hybrid DFT (HSE06) predicts that CaAgZnSi2 (C2) (remark: doubtful: it includes the strain energy of another functional's geometry) has a relative energy vs. I-4m2 ordering of -0.417 meV per atom.
DFT (r2SCAN) predicts that Na4Al3Si3O12 (P-43n) has a compression modulus of 31 GPa.
r2SCAN+rVV10 gives glassy SiSrON (33.6 at.% Si, 7.9 at.% Sr, 25.8 at.% O and 32.8 at.% N) (remark: a learned potential made the glass) a material density of 3.171 g/cc, a Young's modulus (Y) of 128.476 GPa, a ⟨CN_cation⟩ of 4.512, a bond length averaged over all bonds of 1.977 Å and an E_form of -1.948 eV atom⁻¹.
DFT (r2SCAN) predicts that tetragonal Cd2Na2RbF7 (I4/mmm, No. 139) has a Rb 4p electron count per atom (filled states) of 6.0, an occupied Rb 4p band centre relative to the VBM of -8.14 eV, a Cd 4d electron count per atom (filled states) of 9.9, an occupied Cd 4d band centre relative to the VBM of -5.21 eV, a F 2p electron count per atom (filled states) of 5.8 and an occupied F 2p band centre relative to the VBM of -1.95 eV.